Calculated properties

crystal	space group	theory	result
BeMo<sub>2</sub>O<sub>4</sub> (beryllium molybdenum oxide)	Ima2	r2SCAN+U	unit cell volume 280.6 Å³; number of atoms in the cell 28
CuRu2Br6	Cm	r2SCAN meta-GGA	unit cell volume 434.5 Å³; number of atoms in the cell 18; volume per atom 24.14 Å³
wurtzite InP	P63mc	r2SCAN+D3(BJ)-ATM	unit-cell volume (Z = 2) 101.9 Å³
La2AlCd	P4/mmm	DFT (PBEsol)	conventional cell volume (Z = 1) 110.1 Å³
AgCu<sub>2</sub>AlS<sub>4</sub> (silver copper aluminum sulfide)	I-42m	DFT (PBEsol)	cell volume V 299.2 Å³; number of formula units Z 2
LaNbF<sub>7</sub> (lanthanum niobium fluoride)	P2<sub>1</sub>/c	r2SCAN+rVV10	unit-cell volume 478.1 Å³; number of formula units Z 4; volume per atom 13.28 Å³
PtPd2In	P4/mmm	r2SCAN meta-GGA	conventional cell volume 64.45 Å³; number of atoms in the cell 4; volume per atom 16.11 Å³
Ta<sub>3</sub>Mo<sub>3</sub>N<sub>4</sub> (tantalum molybdenum nitride)	Amm2	r2SCAN meta-GGA	cell volume (20 atoms) 231.4 Å³; volume per atom 11.57 Å³
WN (tungsten nitride)	P6<sub>3</sub>mc	DFT (PBEsol)	unit cell volume 160.1 Å³; number of formula units Z 8
W<sub>2</sub>N<sub>3</sub> (tungsten nitride)	P3<sub>1</sub>	r2SCAN meta-GGA	cell volume V 326.1 Å³; number of atoms in the cell 30
Pd<sub>2</sub>Ga intermetallic	Pnma	r2SCAN+D3	cell volume (12 atoms) 172.0 Å³
Ca2LaN	P4/nmm	r2SCAN meta-GGA	unit cell volume (Z = 2) 233.6 Å³; volume per atom 29.20 Å³